DFT results

Compound; Space group; System; Functional; Remark; Result
Ta₂CuAgAl₂; C2/m; -; EAM (force field); doubtful: it relaxed to a cell whose proportions differ from the given one's by over 8%; "maximum phonon frequency at Γ (simulation cell) 428.0 1/cm; mixing energy relative to TaCuAl and TaAgAl in the Imma structure 15.38 meV per atom"
vanadium pentoxide (V₂O₅); P-1; 3 GPa; PBEsol; -; maximum phonon frequency at Γ (simulation cell) 988.4 1/cm
cubic aluminum antimonide; -; -; r2SCAN; -; maximum phonon frequency at Γ (simulation cell) 343.0 1/cm
Li3VS3Se; R3m; -; HSEsol; -; maximum phonon frequency at Γ (simulation cell) 540.6 1/cm